When Mn<sub>2</sub>GeCl<sub>6</sub> (space group C2/m) is calculated with r2SCAN+U+rVV10, the E<sub>f</sub> is -1.33 eV per atom.